Simulation summary

At the DFT (r2SCAN) level, orthorhombic CaPdSi2 in Cmcm shows a permittivity at 633 nm (ε1) of -1.6 and a permittivity at 633 nm (ε2) of 8.7.
According to DFT (r2SCAN), tetragonal La2Pt3Al4Ge in P-4m2 has an interband ε2 (3 eV) of 9.8 and an interband ε2 (5 eV) of 8.2.
At the r2SCAN shifted to the HSE06 gap level, monoclinic CaPd3F9 in Cc shows a refractive index at 589 nm (at 12° from c) of 2.16, a refractive index at 589 nm (along b) of 2.53 and a refractive index at 589 nm (at 51° from a) of 2.90.
At the rVV10 level, trigonal ZrSnSSe3 in P3m1 (external pressure of 1.5 GPa) shows a lowest optical phonon at the zone centre (negative if imaginary) of 28.07 cm⁻¹.
At the r2SCAN+rVV10 level, Cs3LaSm2S6 in C2/m shows a distance to the next valence band of 0.00 eV.
At the DFT (r2SCAN) level, tetragonal Pd5AgSi in P4/mmm (remark: metallic, and in good metals electrons carry most of the heat) shows an electronic thermal conductivity by Wiedemann Franz at 300 K of 130 W/(m K), a bulk over shear modulus of 3.18, a longitudinal sound speed of 4.74 km/s, a transverse sound speed of 2.23 km/s, a mean sound speed of 2.51 km/s, a Debye temperature of 301 K and a minimum lattice thermal conductivity of 0.83 W/(m K).
At the r2SCAN+rVV10 level, a cubic InAs(110)/cubic PbSe(110) stack shows a work of separation of 0.915 J/m², a shortest distance across of 2.71 Å and an interface dipole of 0.370 eV.
According to AM05, BaVAs2O8 in C2/m (at 15 GPa) has a net magnetic moment of 0.08 μB per atom.
At the DFT (r2SCAN) level, trigonal HfTa4Nb in P-3m1 shows an absorption of a small sphere in water (400 to 700 nm) of 21 μm²/μm³ and an absorption of a small sphere in water (700 to 1350 nm) of 2.7 μm²/μm³.
At the r2SCAN with HSE06 band edges level, the S_Ga defect in orthorhombic AGS shows a zero phonon line (electron capture at charge 0) of 1.30 eV, a relaxation energy (electron capture at charge 0) of 0.48 eV, a mean phonon energy (electron capture at charge 0) of 25 meV, a classical barrier to nonradiative capture (electron capture at charge 0) of 0.35 eV, an emission peak if radiative (electron capture at charge 0) of 0.82 eV and an emission width at 300 K (electron capture at charge 0) of 0.39 eV.
At the DFT (r2SCAN) level, the (113) surface of Co3Ni8 in C2/m (ending in Co3Ni8 over Co3Ni8) shows a work function of 4.95 eV.
According to r2SCAN with HSE06 band edges, Zr on Dy's site in Dy2ZnS4 in Pnma (site 4a at 0 0 0) has a zero phonon line (hole capture at charge 0) of 2.40 eV, a relaxation energy (hole capture at charge 0) of 0.40 eV, a mean phonon energy (hole capture at charge 0) of 36 meV, a lower bound on the Huang Rhys factor (hole capture at charge 0) of 11.2, a classical barrier to nonradiative capture (hole capture at charge 0) of 2.46 eV and an emission peak if radiative (hole capture at charge 0) of 2.00 eV.
According to hybrid DFT (HSE06), triclinic C4H8BF4N5 in P-1 has a calculated band gap of 5.19 eV.
According to r2SCAN + SOC, holes in Cu2ZnGeTe3S in Cm (remark: The undoped crystal's own electrons and holes change the coefficient by 10 μV/K or more up to 10¹⁹ per cm³ at 300 K, up to 10²⁰ at 600 K and up to 10²⁰ at 900 K, and the second set's often at heavier doping and lower temperature too. Those values, of which some even have their sign reversed, hang on the overlap, and on giving electrons and holes the same relaxation time. r2SCAN can close a real gap. HSE06 gives these bands a gap of 0.41 eV) has a Seebeck coefficient at 900 K (doping 1e+18 per cm³) of -9 μV/K, a Seebeck coefficient at 900 K (doping 1e+19 per cm³) of 4 μV/K, a Seebeck coefficient at 900 K (doping 1e+20 per cm³) of 110 μV/K and a Seebeck coefficient at 900 K (doping 1e+21 per cm³) of 127 μV/K.
At the HSE06+BSE level, tetragonal calcium titanium oxide ([100], [001] shear strain component = +1.5%) shows a binding energy of the lowest direct exciton of 0.492 eV and a refractive index at 589 nm with excitons of 2.475. Measurements on unstrained CaTiO3 (perovskite, Pnma) find a refractive index of 2.34 (mean index).
At the HSE06 + SOC level, negative charge carriers (e⁻) in wurtzstannite Cu2HgGeS4 shows a Seebeck coefficient at 900 K (doping 1e+18 per cm³) of -408 μV/K, a Seebeck coefficient at 900 K (doping 1e+19 per cm³) of -219 μV/K and a Seebeck coefficient at 900 K (doping 1e+20 per cm³) of -83 μV/K.
At the DFT (r2SCAN) level, tetragonal U2RhIn8 in P4/mmm shows a bulk modulus of 76 GPa.
According to DFT (r2SCAN), hexagonal NaNbO2 in P63/mmc has a distance to the next valence band of 0.23 eV.
At the HSE06 + SOC level, p-type transport in orthorhombic MgSiAsP in I212121 shows a Seebeck coefficient at 600 K (doping 1e+18 per cm³) of 602 μV/K, a Seebeck coefficient at 600 K (doping 1e+19 per cm³) of 410 μV/K, a Seebeck coefficient at 600 K (doping 1e+20 per cm³) of 248 μV/K and a Seebeck coefficient at 600 K (doping 1e+21 per cm³) of 124 μV/K.
According to DFT (r2SCAN), monoclinic BaLaPd2 in P21/m has a wavelength (dip in reflectance) of 470 nm and a reflectance (dip in reflectance) of 40 %.
At the r2SCAN+rVV10 shifted to the HSE06 gap level, CsNa2BSeS2 in Pmmn shows an onset of direct absorption at 1 per μm of 4.18 eV, a calculated onset above band gap of 0.96 eV, an onset of direct absorption at 10 per μm of 4.25 eV, a direct absorption at 589 nm of 0.00 per μm and an efficiency of an ideal solar cell 0.5 μm thick by direct absorption of 0.5 %.
According to DFT (r2SCAN), antimony-121 Mössbauer spectra of tetragonal Sr2Pd5Sb2 in P4/mmm has an isomer shift against InSb (Sb) of 1.52 mm/s, a quadrupole coupling (Sb) of -8.36 mm/s, a field gradient Vzz (Sb) of 19.1 ×10²¹ V/m² and a field gradient's asymmetry (Sb) of 0.00.
At the r2SCAN+rVV10 level, Ga4SbP3 in Amm2 shows a net magnetic moment of 0.00 μB per atom.
According to hybrid DFT (HSE06), Bi2MnF11 in C2/c has a sizes of the largest moments within atomic spheres (Mn) of 2.46 μB.